First-principles data

HfWO5 (hafnium tungsten oxide) (#107) was studied in GGA-PBEsol, where its volume of the unit cell (Z = 2) equals 268.6 Å³ and its volume per atom equals 19.19 Å³. Within r²SCAN, intermetallic Ag2AuSn (#63) is found to have a volume of the unit cell (Z = 4) of 312.2 Å³. NaLa23V7O44(PO4) (Pm) was studied in HSE, where its volume of the unit cell (Z = 1) equals 1273 Å³. Bi2In4SSe (#22) was studied in r²SCAN, where its volume of the unit cell (32 atoms) equals 873.2 Å³. MgCdZn2S4 (R3m) was studied in GGA-PBEsol, where its volume of the unit cell (hexagonal axes) equals 512.7 Å³, its number of atoms in the cell equals 24 and its volume per atom equals 21.36 Å³. AlInSeTe (#160) was studied in optB86b-vdW, where its volume of the unit cell (hexagonal axes) equals 361.7 Å³ and its number of formula units Z equals 3. C5FeO5 (#15) was studied in r2SCAN+D3(BJ), where its volume of the unit cell (Z = 4) equals 661.8 Å³. Within MACE-MPA-0 (machine-learned potential), intermetallic FePt8 (#139) is found to have a volume of the unit cell (Z = 2) of 275.6 Å³. Within r²SCAN, CaNi2Ga2 (P4/nmm) is found to have a volume of the unit cell of 164.2 Å³, a number of atoms in the cell of 10 and a volume per atom of 16.42 Å³. RbCuMgF4 (rubidium copper magnesium fluoride) (#123) was studied in GGA-PBEsol, where its volume of the unit cell (Z = 1) equals 112.6 Å³. ordered Mg0.5Hg0.5O (#194) was studied in r²SCAN, where its volume of the unit cell equals 106.6 Å³ and its number of atoms in the cell equals 8. Within r2SCAN+rVV10, K3Sc2PaTe6 (potassium scandium protactinium telluride) (#12) is found to have a volume of the unit cell of 799.7 Å³, a number of formula units Z of 2 and a volume per atom of 33.32 Å³. intermetallic TiAl7 (#129) was studied in r²SCAN, where its volume of the unit cell (Z = 2) equals 252.5 Å³. Within GGA-PBEsol, Al8AuGa4PtY2 (#139) is found to have a volume of the unit cell of 582.1 Å³, a number of formula units Z of 2 and a volume per atom of 18.19 Å³. Within PET-OMat-S (machine-learned potential), Ge2Hf3SiZr3 (#189) is found to have a volume of the unit cell (Z = 1) of 178.3 Å³ and a volume per atom of 19.81 Å³. H4MnNS6Sb3 (#146) was studied in GGA-PBEsol, where its volume of the unit cell (hexagonal axes) equals 812.7 Å³ and its number of formula units Z equals 3.